Formula & Symmetry & Method & Distance to the convex hull [meV/atom] & Cohesive energy (E_coh) [eV per atom] & DOS(E_F) [per eV per atom] & Unrenormalized Sommerfeld coefficient γ_0 [mJ/(mol K²)] & Crystallographic density D_x [g/cm3] \\
\hline
Sc₅La & R32 & DFT-r2SCAN & 75 & 3.94 & 1.42 & 20.04 & 3.78 \\